We ran r2SCAN on NaClO3 in P213 and found that its one-dimensional rms displacement of Na atoms at 298 K is 0.142 Å, its one-dimensional rms displacement of Cl atoms at 298 K is 0.116 Å and its one-dimensional rms displacement of O atoms at 298 K is 0.151 Å.

We ran r2SCAN+U on CoFeO(PO4) in Pnma and found that its one-dimensional rms displacement of Co atoms at 298 K is 0.075 Å, its one-dimensional rms displacement of Fe atoms at 298 K is 0.072 Å, its one-dimensional rms displacement of P atoms at 298 K is 0.065 Å and its one-dimensional rms displacement of O atoms at 298 K is 0.088 Å.

When Y2MgTe4 in Fd-3m is calculated with r2SCAN+rVV10, the one-dimensional rms displacement of Y atoms at 298 K is 0.120 Å, the one-dimensional rms displacement of Mg atoms at 298 K is 0.126 Å and the one-dimensional rms displacement of Te atoms at 298 K is 0.119 Å.

We ran r2SCAN on Ca₅Si₃ in I4/mcm, no. 140 and found that its one-dimensional rms displacement of Ca atoms at 298 K is 0.110 Å and its one-dimensional rms displacement of Si atoms at 298 K is 0.099 Å.

When Co₃Ca₂O₈ in P-1, no. 2 is calculated with r2SCAN+U, the one-dimensional rms displacement of Ca atoms at 298 K is 0.075 Å, the one-dimensional rms displacement of Co atoms at 298 K is 0.059 Å and the one-dimensional rms displacement of O atoms at 298 K is 0.075 Å.

When Co₃B₇O₁₃I in R3c, no. 161 is calculated with r2SCAN+U, the one-dimensional rms displacement of Co atoms at 298 K is 0.078 Å, the one-dimensional rms displacement of B atoms at 298 K is 0.061 Å, the one-dimensional rms displacement of O atoms at 298 K is 0.063 Å and the one-dimensional rms displacement of I atoms at 298 K is 0.089 Å.

We ran r2SCAN+rVV10 on Ca₅SrTe₆ in C2/m, no. 12 and found that its one-dimensional rms displacement of Sr atoms at 298 K is 0.105 Å, its one-dimensional rms displacement of Ca atoms at 298 K is 0.111 Å and its one-dimensional rms displacement of Te atoms at 298 K is 0.102 Å.

When SrFeP2O7 in P21/c is calculated with r2SCAN+U, the one-dimensional rms displacement of Sr atoms at 298 K is 0.089 Å, the one-dimensional rms displacement of Fe atoms at 298 K is 0.086 Å, the one-dimensional rms displacement of P atoms at 298 K is 0.073 Å and the one-dimensional rms displacement of O atoms at 298 K is 0.097 Å.